Calculated properties

Task: estimate the a fit to the RPA's screening (on r2SCAN's bands) result for ZnC2O4 in P21/c.
Answer: inverse range of the screening 1.47 Å⁻¹

Task: estimate the a fit to the RPA's screening (on r2SCAN's bands) result for Ag2 Hg1 Se2 in C2/m, No. 12.
Answer: inverse range of the screening 1.22 Å⁻¹

Q: What does a fit to the RPA's screening (on r2SCAN's bands) give for Al2 In1 O6 Y1 in Pmc2₁, No. 26?
A: The inverse range of the screening is 1.48 Å⁻¹.

Q: What does a fit to the RPA's screening (on r2SCAN's bands) give for Bi4 K5 S8 Se2 Tl1 in R3̄m, No. 166?
A: The inverse range of the screening is 1.18 Å⁻¹.